[PBE0] bixbyite In2O3 in Ia-3, Mg_In–Sn_In pair: (+/0) CTL above the VBM = 0.90 eV
[DFT-r2SCAN] KO8W2Yb in C2/c: average partial charge on potassium by Bader partitioning = 0.88 e, average partial charge on ytterbium by Bader partitioning = 2.26 e, average partial charge on tungsten by Bader partitioning = 3.09 e, average partial charge on oxygen by Bader partitioning = -1.16 e
[DFT-r2SCAN] Sr2AuGa4Al3 in P-4m2: λ at the reflectance dip = 630 nm, reflectance R(λ_dip) = 52 %
[EV93] AgBaP in P63/mmc: calculated E_g = 0.41 eV
[r2SCAN+U] BaO17V10 in C2/c: stabilization energy of the best altermagnetic state over the best non-altermagnetic state = -32.4 meV per magnetic atom
[r2SCAN+rVV10] HfSe2 monolayer supported on TiS2: energy per unit area to separate the interface into unrelaxed slabs = 0.252 J/m2, interlayer distance = 3.31 angstrom, contact work function = 5.98 eV, vacuum level shift on adding the 2D layer = -0.166 eV
[DFT-r2SCAN] Mn7W6 in R-3m: N(E_F) = 0.70 per eV per atom
[r2SCAN with hybrid band edges] amorphous B0.9Y0.1O0.91N0.39 on GaN (remark: a learned potential made the glass): hole tunneling barrier = 0.292 eV
[DFT-HSE06] Cu2MgSiSe2S2 in Fmm2, (113) surface, ending in Cu over S, from the bulk band edges: surface electron affinity χ = 3.44 eV
[DFT-r2SCAN] CoLa in P63/mmc: elastic shear modulus = 23.1 GPa, Young modulus = 61.3 GPa, Poisson ratio = 0.32, ρ_calc = 7.02 g cm⁻³, modulus of hydrostatic compression = 57.9 GPa, Ranganathan–Ostoja-Starzewski anisotropy index = 1.2
[DFT-HSE06] Sr4Te3 in R-3m: cell volume per atom = 41.2 Å^3/atom
[DFT-r2SCAN] Ca12MgPd5 in Immm: main component V_zz of the EFG tensor at Mg = 0.52 ×10²¹ V/m², EFG asymmetry parameter η at the Mg site = 0.65, modulus of the magnesium nuclear quadrupole coupling e²Qq/h = 2.49 MHz, max. NQR freq. (Mg) = 0.699 MHz